{"formula": "MgRh₆Ni", "sg": "#12", "xc": "r2SCAN", "remark": "another spin order may be lower", "total magnetic moment [μB per formula unit]": 1.79}
{"formula": "Mg3Zr2Sb3", "sg": "P63/mcm", "xc": "PBE", "magnetic moment per formula unit [μB]": 0.00}
{"formula": "Gd₂ThC₂I", "sg": "#164", "xc": "r2SCAN", "remark": "the magnetic order is undecided", "total magnetic moment [μB per formula unit]": 14.3}
{"formula": "CrRuAs2", "sg": "Pmc21", "xc": "WC", "remark": "another spin order may be lower", "total magnetic moment per formula unit [μB]": 2.29}